First-principles data

## W$_3$Os$_5$ (P6$_3$/mmc)
DFT-PBE results
volume of the conventional unit cell (16 atoms): 239.4 Å³

## GeBi$_3$SbSe$_7$ (P3m1)
rVV10 results
volume of the conventional unit cell: 342.5 Å³
number of formula units Z: 1